At the r2SCAN+U level, neptunite (Fe2KLiNa2O24Si8Ti2) shows a K 3p electron count per atom (filled states) of 6.0, a band center ε_3p − E_VBM of occupied K states of -13.47 eV, a Fe 3d electron count per atom (filled states) of 6.2, a band center ε_3d − E_VBM of occupied Fe states of -3.30 eV, a Ti 3d electron count per atom (filled states) of 1.9 and a band center ε_3d − E_VBM of occupied Ti states of -4.92 eV. At the r2SCAN level, AuIn4Ni (P4/mmm) shows an In 5p electron count per atom (filled states) of 2.1 and a normalized first moment of the occupied In 5p projected density of states about E_F of -3.46 eV. At the r2SCAN+rVV10 level, C8H6Br2CdN4 (Cmcm) shows a Cd 4d electron count per atom (filled states) of 10, a band center ε_4d − E_VBM of occupied Cd states of -6.73 eV, a C 2p electron count per atom (filled states) of 2.6, a band center ε_2p − E_VBM of occupied C states of -5.25 eV, a N 2p electron count per atom (filled states) of 3.2 and a band center ε_2p − E_VBM of occupied N states of -4.07 eV. At the r2SCAN+rVV10 level, Tl3Sc2InSe6 (C2/m) shows an In 5p electron count per atom (filled states) of 1.6, a Se 4p electron count per atom (filled states) of 4.7 and a band center ε_4p − E_VBM of occupied Se states of -2.93 eV. According to r2SCAN, Al3C3Cr4Mn2 (C2/c) has a Cr 3d electron count per atom (filled states) of 5.1, a normalized first moment of the occupied Cr 3d projected density of states about E_F of -2.52 eV, a Mn 3d electron count per atom (filled states) of 5.7, a normalized first moment of the occupied Mn 3d projected density of states about E_F of -2.82 eV, an Al 3p electron count per atom (filled states) of 2.3 and a normalized first moment of the occupied Al 3p projected density of states about E_F of -3.85 eV. At the r2SCAN level, MoNi4Rh (C2/m) shows a Mo 4d electron count per atom (filled states) of 5.3, a normalized first moment of the occupied Mo 4d projected density of states about E_F of -3.41 eV, a Ni 3d electron count per atom (filled states) of 8.8, a normalized first moment of the occupied Ni 3d projected density of states about E_F of -2.18 eV, a Rh 4d electron count per atom (filled states) of 8.3 and a normalized first moment of the occupied Rh 4d projected density of states about E_F of -3.46 eV. According to r2SCAN, SrHfSi2O7 (P21/c) has a Hf 5d electron count per atom (filled states) of 1.7, a band center ε_5d − E_VBM of occupied Hf states of -3.27 eV, a Si 3p electron count per atom (filled states) of 0.9, a band center ε_3p − E_VBM of occupied Si states of -3.99 eV, an O 2p electron count per atom (filled states) of 5.1 and a band center ε_2p − E_VBM of occupied O states of -2.35 eV. According to r2SCAN, Cu4GaSi3Sr2 (P-4m2) has a Cu 3d electron count per atom (filled states) of 9.7, a normalized first moment of the occupied Cu 3d projected density of states about E_F of -3.48 eV, a Ga 4s electron count per atom (filled states) of 1.4, a normalized first moment of the occupied Ga 4s projected density of states about E_F of -6.27 eV, a Ga 4p electron count per atom (filled states) of 2.5 and a normalized first moment of the occupied Ga 4p projected density of states about E_F of -3.00 eV.